First-principles data

We ran r2SCAN+rVV10 on C12H6Br2Cu2FeN8 (C2/c, no. 15) and found that its electron effective mass is 4.00 electron masses.